First-principles data

At the SevenNet-0 (machine-learned potential) level, orthorhombic Hf2ZrGeO8 (Pmm2) shows a volume of the unit cell of 134.3 Å³ and a number of atoms in the cell of 12.

According to r²SCAN+SOC, monoclinic CsNa2Au3Br6 (C2/m) has a cell volume of 926.7 Å³ and a number of formula units Z of 2.

According to r²SCANh, orthorhombic Lu2W2O9 (Cmce) has a volume of the unit cell (Z = 4) of 897.0 Å³ and a volume per atom of 17.25 Å³.

At the DFT-r2SCAN level, MgCr2O4 (Fd-3m) shows a volume of the unit cell (56 atoms) of 578.5 Å³ and a volume per atom of 10.33 Å³.

At the DFT-r2SCAN level, trigonal CaZr2CN2 (P-3m1) shows a cell volume V of 79.44 Å³ and a number of atoms in the cell of 6.

According to DFT-r2SCAN, trigonal PbB2O3F2 (P3) has a unit cell volume (8 atoms) of 85.76 Å³.

According to SG4, Pd9AuSn2 (P-3m1) has a cell volume V of 186.6 Å³ and a number of formula units Z of 1.

According to PET-OMAD-S (machine-learned potential), monoclinic La2PSe (C2/c) has a unit cell volume of 871.6 Å³ and a number of atoms in the cell of 32.

At the r²SCAN+rVV10 level, Na3La3SnS8 (R-3m) shows a unit cell volume (hexagonal axes, 45 atoms) of 1160 Å³.

At the DFT (LDA) level, CsRb2AgF4 (Imm2) shows a unit cell volume (16 atoms) of 322.0 Å³.

At the r²SCAN+rVV10 level, AgInTe2 (Pna21) shows a unit cell volume of 535.2 Å³ and a number of formula units Z of 4.

At the DFT-r2SCAN level, α-MgSO4 shows a conventional cell volume (Z = 4) of 264.7 Å³ and a volume per atom of 11.03 Å³.